Calculated properties

When double perovskite La2ZnIrO6 is calculated with r2SCAN, the unit-cell volume is 252.0 Å³ and the number of atoms in the cell is 20. We ran MACE-MPA-0 (machine-learned potential) on WVO4 (P-421m, no. 113) (remark: doubtful: it relaxed to a cell whose proportions differ from the given one's by over 8%) and found that its unit-cell volume is 138.3 Å³, its number of formula units Z is 2 and its volume per atom is 11.53 Å³. We ran r2SCAN on Mg6Ni (Cmcm, no. 63) and found that its unit-cell volume is 555.5 Å³, its number of atoms in the cell is 28 and its volume per atom is 19.84 Å³. We ran PBE on InAlAsSb (P3m1, no. 156) and found that its unit-cell volume is 120.0 Å³ and its number of formula units Z is 1. We ran PBE on MoTi3S8 (Cmmm, no. 65) and found that its unit-cell volume is 467.3 Å³ and its number of atoms in the cell is 24. We ran PBEsol on NaPtIr2O6 (Cmmm, no. 65) and found that its unit-cell volume is 229.4 Å³, its number of atoms in the cell is 20 and its volume per atom is 11.47 Å³. We ran r2SCAN+rVV10 on In2Sn2S5 (C2/m) and found that its unit-cell volume is 811.8 Å³ and its number of atoms in the cell is 36. When C21H12OS2 (P2/c, no. 13) is calculated with r2SCAN+rVV10, the unit-cell volume is 731.0 Å³ and the number of formula units Z is 2. When HfNbC2 (P-6m2, no. 187) is calculated with MACE-MPA-0 (machine-learned potential), the unit-cell volume (Z = 1) is 54.57 Å³. We ran rigid-ion Morse (force field) on ScAlO3 (Cm, no. 8) and found that its unit-cell volume is 211.9 Å³, its number of formula units Z is 4 and its volume per atom is 10.60 Å³. We ran PBEsol on Mn3Co3Al5Ge (Cmm2, no. 35) and found that its unit-cell volume (24 atoms) is 286.6 Å³ and its volume per atom is 11.94 Å³. We ran r2SCAN+rVV10 on Sc2SnF8 (Cmmm, no. 65) and found that its unit-cell volume (Z = 4) is 726.9 Å³. When 1T-NbSe2 is calculated with vdW-DF-cx, the unit-cell volume (3 atoms) is 65.11 Å³. We ran r2SCAN on TiIr2 (Cmmm) and found that its unit-cell volume (12 atoms) is 174.1 Å³ and its volume per atom is 14.51 Å³. When 3R-MoS2 (R3m) is calculated with PBE+D3(BJ), the unit-cell volume (hexagonal axes) is 154.5 Å³, the number of formula units Z is 3 and the volume per atom is 17.17 Å³. When TiTaNbIr (F-43m) is calculated with r2SCAN+SOC, the unit-cell volume (Z = 4) is 259.0 Å³. When Cu2CoF9 (C2/m) is calculated with r2SCAN+U, the unit-cell volume is 316.1 Å³ and the number of atoms in the cell is 24. We ran r2SCAN+U on TlPu2Cl6 (C2/m) and found that its unit-cell volume (18 atoms) is 623.3 Å³. We ran PBE+rVV10L on BaHgPbSe3 (P-6, no. 174) and found that its unit-cell volume (Z = 1) is 240.3 Å³. When CsYZnTe3 (Cmcm, no. 63) is calculated with r2SCAN, the unit-cell volume (Z = 4) is 886.1 Å³. When Hf2Ni12Si7 (P-3, no. 147) is calculated with r2SCAN, the unit-cell volume (21 atoms) is 254.5 Å³ and the volume per atom is 12.12 Å³. When CsLiCrO4 (F-43m, no. 216) is calculated with PBE+U, the unit-cell volume (Z = 4) is 556.4 Å³ and the volume per atom is 19.87 Å³. We ran PET-OMAD-S+D3(BJ) (machine-learned potential) on 33R-SiC (R3m) and found that its unit-cell volume (hexagonal axes) is 671.0 Å³ and its number of atoms in the cell is 66. When Ba4Ga3Pb (Pmm2, no. 25) is calculated with MACE-MPA-0 (machine-learned potential), the unit-cell volume is 300.5 Å³, the number of formula units Z is 1 and the volume per atom is 37.56 Å³.